{"compound": "Li2TaNbO6", "space_group": "R3", "system": "conduction-band electrons", "method": "r2SCAN + SOC", "peak thermoelectric power factor per relaxation time at 300 K [×10¹⁰ W/(m K² s)]": 33, "peak thermoelectric power factor per relaxation time at 600 K [×10¹⁰ W/(m K² s)]": 63, "peak thermoelectric power factor per relaxation time at 900 K [×10¹⁰ W/(m K² s)]": 73}